{"formula": "MoTa3", "sg": "P4/nmm", "xc": "r2SCAN meta-GGA", "cell volume V [Å³]": 138.5, "number of atoms in the cell": 8}
{"formula": "MoTi3N4", "sg": "Pm-3m", "xc": "r2SCAN meta-GGA", "cell volume V [Å³]": 77.04, "number of formula units Z": 1}
{"formula": "Ag2CsF3", "sg": "Immm", "xc": "PET-MAD-S 1.6 (machine-learned potential)", "cell volume V (12 atoms) [Å³]": 227.9}
{"formula": "Sc2Sr3O5Cl2", "sg": "I4/mmm", "xc": "r2SCAN meta-GGA", "cell volume V [Å³]": 399.1, "number of formula units Z": 2}
{"formula": "In4TeSe5", "sg": "Pm", "xc": "r2SCAN+rVV10", "cell volume V [Å³]": 285.6, "number of atoms in the cell": 10, "volume per atom [Å³]": 28.56}
{"formula": "HgAg2GeTeS3", "sg": "Cm", "xc": "DFT (PBEsol)", "cell volume V (Z = 2) [Å³]": 386.6}
{"formula": "WS3", "sg": "P4/nmm", "xc": "GFN1-xTB (tight binding)", "remark": "doubtful: it relaxed to a cell whose proportions differ from the given one's by over 8%", "cell volume V [Å³]": 215.4, "number of atoms in the cell": 8}
{"formula": "Sn9CsSe18", "sg": "P-3m1", "xc": "r2SCAN+rVV10", "cell volume V [Å³]": 1004, "number of atoms in the cell": 28}
{"formula": "BiGaAu", "sg": "Cmce", "xc": "r2SCAN meta-GGA", "cell volume V [Å³]": 560.9, "number of formula units Z": 8}
{"formula": "K3CmBr6", "sg": "P21/c", "xc": "r2SCAN+rVV10", "cell volume V (20 atoms) [Å³]": 704.4}
{"formula": "Al5Cu", "sg": "I4/mcm", "xc": "HSE06 hybrid DFT", "cell volume V [Å³]": 393.7, "number of formula units Z": 4, "volume per atom [Å³]": 16.40}
{"formula": "Co2MnGe", "sg": "Fm-3m", "xc": "PET-OMATPES (a learned potential that was trained on r2SCAN), at its own relaxed structure and not DFT's", "cell volume V (16 atoms) [Å³]": 183.7}
{"formula": "KSbSe2", "sg": "C2/c", "xc": "DFT (PBEsol)", "cell volume V [Å³]": 512.4, "number of atoms in the cell": 16, "volume per atom [Å³]": 32.02}
{"formula": "Al5P3As2", "sg": "R3m", "xc": "r2SCAN50", "cell volume V (hexagonal axes) [Å³]": 626.0, "number of formula units Z": 3}
{"formula": "Sr2FeAlO5", "sg": "Ima2", "xc": "r2SCAN+U", "cell volume V [Å³]": 472.3, "number of formula units Z": 4, "volume per atom [Å³]": 13.12}
{"formula": "LaSr3Si8", "sg": "P-4m2", "xc": "r2SCAN meta-GGA", "cell volume V (Z = 1) [Å³]": 271.1}
{"formula": "Sb2S3", "sg": "C2/m", "xc": "PBE+D3(BJ)", "cell volume V [Å³]": 476.5, "number of formula units Z": 4, "volume per atom [Å³]": 23.83}
{"formula": "Cu2InAlO4", "sg": "P-3m1", "xc": "DFT (PBEsol)", "cell volume V (8 atoms) [Å³]": 93.64, "volume per atom [Å³]": 11.71}
{"formula": "HfN", "sg": "P63mc", "xc": "DFT-LDA", "cell volume V [Å³]": 56.45, "number of atoms in the cell": 4}
{"formula": "cubic Na3SbSe4", "xc": "HSEsol", "cell volume V [Å³]": 408.6, "number of atoms in the cell": 16, "volume per atom [Å³]": 25.54}
{"formula": "Fe2O3", "sg": "R-3c", "xc": "rigid-ion Morse (force field)", "cell volume V (hexagonal axes, 30 atoms) [Å³]": 285.1, "volume per atom [Å³]": 9.504}
{"formula": "BiScO3", "sg": "P21/c", "xc": "DFT (PBEsol)", "cell volume V (Z = 4) [Å³]": 274.2, "volume per atom [Å³]": 13.71}
{"formula": "In2AlAs2Sb", "sg": "P3m1", "xc": "DFT-LDA", "cell volume V [Å³]": 164.8, "number of atoms in the cell": 6}
{"formula": "VCrO5", "sg": "P4/n", "xc": "r2SCAN+U", "cell volume V [Å³]": 176.4, "number of atoms in the cell": 14, "volume per atom [Å³]": 12.60}